DFT results

| crystal | space group | theory | result |
|---|---|---|---|
| CTaZr | P31m | vdW-DF-cx | cell volume V (9 atoms) 135.2 Å³ |
| CN2Ti2V | I4mm | PET-OMAD-S (machine-learned potential) | cell volume V 110.2 Å³; number of atoms in the cell 12 |
| In2Te2Y5 | Cmce | r2SCAN+rVV10 | cell volume V 1016 Å³; number of atoms in the cell 36 |
| CuLiPd6Pt4 | I4/mmm | vdW-DF2 | cell volume V 395.7 Å³; number of atoms in the cell 24 |